Simulation summary

crystal; space group; theory; lightness (L*); a* coordinate in CIELAB color space; yellowness (b*); C* value in CIELAB color space
Ca3LaPt8; R3m; r²SCAN; 80; 0.00; 6; 6